Simulation summary

At the HSEsol level, monoclinic Ag40SnSi7O32 (Cm) shows a magnetic moment of 0.00 μB per formula unit.
According to hybrid DFT (HSE06), orthorhombic DyLuNi2Ga4 (Amm2) (remark: not the ground state) has a total spin moment of 5.33 μB per formula unit.